| Compound | Space group | Theory | Unit cell volume [Å³] | Number of atoms in the cell |
|---|---|---|---|---|
| Sr2NiCu | P63/mmc | DFT (PBEsol) | 230.4 | 8 |